crystal  symmetry  case  functional  remark  result
Ga$_2$TeS$_2$  I4$_1$md, no. 109  holes in the valence band  r2SCAN with spin–orbit coupling  -  Seebeck coefficient α for a doping density of 1e+18/cm³ at 300 K 572 uV/K; Seebeck coefficient α for a doping density of 1e+19/cm³ at 300 K 382 uV/K; Seebeck coefficient α for a doping density of 1e+20/cm³ at 300 K 237 uV/K; Seebeck coefficient α for a doping density of 1e+21/cm³ at 300 K 126 uV/K
AgRhF$_4$  Cmmm, no. 65  -  r2SCAN+D3(BJ)-ATM  -  ΔE$_f$ -1.55 eV/atom
Ag$_3$O  P$\bar{3}$1m, no. 162  -  r²SCAN  -  Ag 4d orbital occupancy per atom 9.8; centroid of the occupied Ag 4d PDOS (E$_F$ = 0) -3.74 eV; O 2p orbital occupancy per atom 5.1; centroid of the occupied O 2p PDOS (E$_F$ = 0) -3.14 eV
BaSrLa$_2$F$_{10}$  C2, no. 5  -  r²SCAN  -  Γ-point frequency of the computational cell's topmost phonon branch 422.6 cm^-1
RbKAuP  P2$_1$/m, no. 11  -  r2SCAN+rVV10 shifted to the HSE06 gap  -  n(589 nm) at 35° from the a axis 2.51; 589 nm refractive index for polarization 51° off the c-axis 3.24; refractive index at 589 nm for light polarized along b 3.53
Sr$_2$CuF$_6$  Cmce, no. 64  -  r2SCAN+U  -  compression modulus 73 GPa
beta-sodium trioxovanadate(V)  -  -  r²SCAN  -  r2SCAN Boltzmann-transport lattice thermal conductivity κ$_l$ along the best-conducting direction at 300 K 3.93 W/(m K)
NaBaUO$_4$  I4mm, no. 107  -  r2SCAN+U shifted to the HSE06 gap  -  direct-transition absorption onset at α = 1 × 10⁴ cm⁻¹ 5.22 eV; calculated absorption edge offset above E$_g$ 1.61 eV; direct-transition absorption onset at α = 10 × 10⁴ cm⁻¹ 5.52 eV; α at 589 nm (direct transitions only) 0.00 per μm; ideal solar cell efficiency for a 0.5 μm thick absorber with direct absorption only 0.1 %
ZnZrNb$_2$O$_8$  P2, no. 3  T = 600 K  r²SCAN  -  frequency ω at which the normalized cumulative κ$_L$ of 100 nm grains reaches 50% 78 cm^-1; frequency ω at which the normalized cumulative κ$_L$ of 100 nm grains reaches 90% 363 cm^-1
Pd$_4$Cu$_5$Au  P4/mmm, no. 123  -  r²SCAN  -  ⟨q$_{Bader}$⟩(Pd) -0.26 e; ⟨q$_{Bader}$⟩(Cu) 0.28 e; ⟨q$_{Bader}$⟩(Au) -0.34 e
barium dititanate  Pnma, no. 62  tantalum incorporated on the titanium sublattice (TaTi), 4c site (0.27, 0.25, 0.9)  r2SCAN with HSE06 band edges  further charges may be stable  no-phonon line energy for hole trapping by the defect in charge state 0 4.02 eV; E$_{rel}$ (h⁺ capture at q = 0) 0.63 eV; average phonon energy for hole capture in charge state 0 81 meV; S (Huang–Rhys, lower bound) for h⁺ capture at q = 0 7.8; classical barrier for nonradiative hole capture in charge state 0 4.59 eV; peak photon energy emitted if hole capture by the 0 charge state is radiative 3.39 eV
CoNiSi(001) slab  Pnma, no. 62  outermost layer Ni, subsurface Si  r²SCAN  -  site-projected magnetic moment of the outermost Co atoms 1.49 μB
GeV$_2$O$_7$  R$\bar{3}$c, no. 167  -  r2SCAN+rVV10  -  mass per unit volume 3.20 g/cm3; E$_{hull}$ (compound itself excluded from the hull) 27 meV atom⁻¹; cohesive energy per atom 5.68 eV/atom
Cs2NaPt3IrTe6  R-3m  temperature: 300, bands: hse06, carriers: holes, doping: 19  AMSET without the carriers' screening of phonons (r2SCAN's bands fitted to HSE06's, with spin-orbit coupling)  -  p-type Seebeck coefficient S (10¹⁹ cm⁻³, 300 K, AMSET) 380 uV/K; peak thermoelectric power factor (PF) for holes calculated with AMSET at 300 K 11.5 μW/(cm K²); peak thermoelectric power factor (PF) for holes along the most favorable axis calculated with AMSET at 300 K 13.7 μW/(cm K²); best-to-worst-axis S²σ ratio at 300 K from AMSET, at the hole concentration that maximises the best-axis S²σ 2.0; peak p-type ZT at 300 K with an assumed lattice thermal conductivity 0.29
Cu$_2$ZnSiTe$_2$Se$_2$(100) slab  C2, no. 5  outermost layer a half-occupied layer of Cu, subsurface Te  r²SCAN  -  surface energy 0.36 J/m²
potassium dithioferrate  C2/c, no. 15  -  r2SCAN shifted to the HSE06 gap  -  calculated absorption edge offset above E$_g$ 0.16 eV; direct-transition absorption onset at α = 10 × 10⁴ cm⁻¹ 2.98 eV; α at 589 nm (direct transitions only) 0.00 per μm; ideal solar cell efficiency for a 0.5 μm thick absorber with direct absorption only 9.3 %